Calculated properties

compound	space group	system	method	vacancy-induced change in total magnetic moment [μB]
tetragonal BaLaCuO4	I4mm	neutral V_O defect	PBEsol	0.00
spinel zinc gallate	Fd-3m	neutral V_O defect	r2SCAN	0.00
monoclinic Ca2AlNbO6	P21/c	neutral V_O defect	r2SCAN	0.00
tetragonal La3Si6N11	P4bm	neutral V_N defect	r2SCAN	1
CaNiO3	P6322	neutral O vacancy	r2SCAN+U	0.00
monoclinic antimony pentoxide (Sb2O5)	C2/c	neutral V_O defect	r2SCAN	0.00
Hg2CrO5	P-1	neutral O vacancy	r2SCAN+U	0.00